First-principles data

## AgIn23Sb8S48 (#6), element: Ag
r²SCAN, with a core hole results
range of the Ag 3d5/2 binding energies over the sites: 0.00 eV